Crystal; Symmetry; Theory; Result
Zr2Al3C4; P6_3/mmc, no. 194; DFT-r2SCAN; V/N 12.0 Å³/atom
LaRh3P2; C2/m, no. 12; DFT-r2SCAN; "shear modulus 72.3 GPa; modulus of elasticity in tension 190 GPa; Poisson's ratio σ 0.31; mass density 8.69 g cm⁻³; hydrostatic bulk modulus 171 GPa; universal anisotropy 0.32"
Y3Mg2Ga; P-3m1, no. 164; DFT-r2SCAN; "ε2^inter(3 eV) 12; ε2^inter(5 eV) 5.3"
MnPd4Al5; P4/mmm; DFT-r2SCAN; bulk modulus K 148 GPa